Calculated properties

Compound & Symmetry & Case & Functional & Remark & Result & lab value \\
\hline
InAl2P2Bi & P3m1 & - & PET-OMAD-S (machine-learned potential) & - & lowest optical phonon at the zone centre (negative if imaginary) 18.07 cm⁻¹ & - \\
Fe2Ni5Ir2 & C2/m & 193Ir nuclear gamma resonance (NGR) spectrum & r²SCAN & - & isomer shift against Ir metal (Ir) 0.74 mm/s & - \\
BaPt2GaGe & I4mm & - & r²SCAN & - & electrons per atom (filled shells, Ba 5p) 6.0; band centre from the Fermi level (filled shells, Ba 5p) -13.65 eV; electrons per atom (filled shells, Pt 5d) 9.1; band centre from the Fermi level (filled shells, Pt 5d) -3.55 eV; electrons per atom (filled shells, Ga 4s) 1.4; band centre from the Fermi level (filled shells, Ga 4s) -6.53 eV & - \\
Cu2InGaTe2Se2 & C2 & - & r²SCAN+rVV10 and r²SCAN & - & electron Frohlich coupling 0.089; electron polaron binding 2.2 meV; electron polaron mass 0.057 m_e; hole Frohlich coupling 0.234; hole polaron binding 5.7 meV; mean longitudinal polar phonon 24 meV & - \\
beta-LaNiSb3 & - & - & r²SCAN & - & unscreened plasma energy of free electrons 3.26 eV; least unscreened plasma energy over polarisations 0.69 eV; lowest plasmon 14.72 eV; plasmonic quality −ε1/ε2 at 633 nm 0.01; sunlight absorbed by an opaque piece 42 %; daylight through a 10 nm film 29 % & - \\
Ti2WAl2 & C2/m & +1.2% (001) biaxial strain & r²SCAN & - & longest distance from Ti to its first shell of neighbours 3.338 Å; strain normal to the (001) plane -0.729 % & - \\
C8H6Se2 & P2_1/c & at a pressure of 4 GPa & GLLB-SC & doubtful & mean electron effective mass 1.52 electron masses & - \\
orthorhombic tritantalum pentanitride & - & - & r²SCAN & - & shear modulus 109 GPa; Young's modulus 286 GPa; Poisson ratio 0.32; density 9.95 g/cm³; hydrostatic bulk modulus 259 GPa; universal anisotropy index 0.48 & density 9.85 g/cm³ \\
Sc2MgIr & P4/mmm & - & r²SCAN & - & interband ε2 (3 eV) 8.3; interband ε2 (5 eV) 11 & - \\
holmium orthophosphate (HoPO4) & I4_1/amd & - & MS2 & - & elastic constant C33 379 GPa; elastic constant C44 75.0 GPa; elastic constant C66 19.7 GPa & - \\
C4H8CdF4MoN2O4 & P3_221 & - & r²SCAN+rVV10 & - & bulk over shear modulus 2.16; longitudinal sound speed 3.80 km/s; transverse sound speed 2.03 km/s; mean sound speed 2.27 km/s; Debye temperature 310 K; minimum lattice thermal conductivity 0.92 W/(m K) & - \\
AgAlSiSe4 & I-4 & - & WC & - & mean electron effective mass 0.19 electron masses & - \\
RbKSeS & P3m1 & - & r²SCAN+rVV10 & - & volume 33.9 Å³ per atom & - \\
SrMg2SbBi & P3m1 & - & PBEsol & - & mean electron effective mass 0.29 electron masses & - \\
Mg2Ni10As3P & C2 & +1.5% biaxial strain in the (010) plane & r²SCAN & - & calculated band gap 0.00 eV & - \\
Si2(CN2)N2 (011) surface & Aea2 & - & r²SCAN+rVV10 & may be polar & surface energy 1.94 J/m² & - \\